With DFT-PBEsol, we obtain for arsenopyrite-type iridium dinitride a unit cell volume of 108.3 Å³ and a number of formula units Z of 4.

With PET-OMAD-S (machine-learned potential), we obtain for layered perovskite LiLaTiO4 (remark: doubtful: it relaxed to a cell whose proportions differ from the given one's by over 8%) a cell volume V of 167.7 Å³ and a number of formula units Z of 2.

Calculations on Sr2WTiO6 in C2/m with HISS yield a conventional cell volume (20 atoms) of 240.9 Å³.

Calculations on In2Al2NP3 in P3m1 with DFT-PBEsol yield a volume of the conventional unit cell of 162.3 Å³, a number of atoms in the cell of 8 and a volume per atom of 20.29 Å³.